anorpiment (As$_2$S$_3$), Zn-for-As substitution (site 1 of 4), 1 in 16 by MACE-MPA-0+D3(BJ) (machine-learned potential) => energy of substitution -0.03 eV
rutile TiO$_2$ (space group P4$_2$/mnm, No. 136), Al-for-Ti substitution adjacent to a missing O atom by hybrid DFT (HSE06) (remark: sensitive to the host's soft mode) => M$_{tot}$ (q = +2) 1 μB, M$_{tot}$ (q = +1) 0 μB, M$_{tot}$ (q = 0) 1 μB
alpha-GeTe (space group R3m), Hf on Ge's site by DD-RSH-CAM (remark: further charges may be stable) => (+/2+) thermodynamic transition level above the valence band edge 0.56 eV, (+/2+) thermodynamic transition level below the conduction band edge 0.00 eV, (0/+) thermodynamic transition level above the valence band edge 0.56 eV, (0/+) thermodynamic transition level below the conduction band edge 0.00 eV
CuAl$_2$(110)/Ti$_3$AlN(100) by r2SCAN+rVV10 => interfacial work of separation 2.72 J/m2, closest atomic contact across the interface 2.47 Å, Φ(CuAl$_2$) − Φ(Ti$_3$AlN) 0.315 eV
Cu$_3$TiTe$_3$Se (space group R3m, No. 160) by r2SCAN+rVV10 => compression modulus 35 GPa
Ta$_2$OTe$_4$Br$_{10}$ (space group P-1, No. 2) by r2SCAN+rVV10 => electron effective mass m$_e$* at 15° to [110] 1.0 m_e, electron effective mass m$_e$* at 9° to [1−11] 2.4 m_e, electron effective mass m$_e$* at 19° to [10−1] 3.0 m_e
SrRu$_4$Sn$_6$ (space group I-42m, No. 121) by DFT (r2SCAN) => absorption cross section per unit volume of a small sphere in water from 400 to 700 nm 8.8 μm²/μm³, absorption cross section per unit volume of a small sphere in water from 700 to 1350 nm 4.3 μm²/μm³
wolframite InTaO4 (space group P2/c), interstitial In by r2SCAN with HSE06 band edges (remark: further charges may be stable) => (+/3+) thermodynamic transition level above the valence band edge 3.84 eV, (+/3+) thermodynamic transition level below the conduction band edge 1.46 eV